Calculated properties

compound & space group & theory & remark & computed bandgap energy [eV] \\
\hline
BiCl₂NdO₂ & P4mm, no. 99 & r2SCANh & 4f levels left out & 3.71 \\